## LaY3V4O16 (C222, #21), at 300 K
DFT (r2SCAN) results
phonon frequency below which 50% of the heat is carried: 68 cm^-1
phonon frequency below which 90% of the heat is carried: 180 cm^-1

## C10H10Cl4N2Pt (C2/m, #12)
r2SCAN+D3(BJ) results
lowest ω_opt(Γ) (< 0 if imaginary): 46.70 cm^-1

## Zr2Co2Si (Cmmm, #65)
r2SCAN + spin-orbit coupling results
orbital moment per Co atom (M ∥ c): 0.040 μB
Co orbital moment for magnetization along the b axis: 0.040 μB

## CsGaH4 (P42/nmc)
DFT (r2SCAN) results
Cs 5p PDOS per atom integrated over occupied states: 6.0
barycentre of the filled part of the Cs 5p band referenced to the valence band edge E_v: -6.33 eV
Ga 4s PDOS per atom integrated over occupied states: 0.9
barycentre of the filled part of the Ga 4s band referenced to the valence band edge E_v: -4.98 eV
Ga 4p PDOS per atom integrated over occupied states: 2.2
barycentre of the filled part of the Ga 4p band referenced to the valence band edge E_v: -0.49 eV

## B3AlP2As2 (R3m, #160)
PET-MAD-S 1.6 (machine-learned potential) results
lowest ω_opt(Γ) (< 0 if imaginary): 79.52 cm^-1

## Bi2O2Se (I4/mmm, #139), holes
r2SCAN + spin-orbit coupling results
remark: The undoped crystal's own electrons and holes change the coefficient by 10 μV/K or more up to 10¹⁸ per cm³ at 600 K and up to 10¹⁹ at 900 K, and the second set's often at heavier doping and lower temperature too. Those values, of which some even have their sign reversed, hang on the gap, and on giving electrons and holes the same relaxation time. r2SCAN usually makes a gap too narrow. HSE06 gives these bands a gap of 0.82 eV
max. power factor/τ (Seebeck magnitude ≥ 100 μV/K, T = 300 K): 25 ×10¹⁰ W/(m K² s)

## CuCo5S8 (F-43m)
DFT (r2SCAN) results
absorption cross section per particle volume (C_abs/V) for a small sphere immersed in water, 400 to 700 nm: 14 μm²/μm³
absorption cross section per particle volume (C_abs/V) for a small sphere immersed in water, 700 to 1350 nm: 6.1 μm²/μm³

## PtSnS4 (C2/m), at 600 K
r2SCAN+rVV10 results
a-axis lattice thermal conductivity of a single 100 nm grain: 0.96 W m-1 K-1
b-axis lattice thermal conductivity of a single 100 nm grain: 12 W m-1 K-1
lattice thermal conductivity along the c axis within a single 100 nm grain: 9.8 W m-1 K-1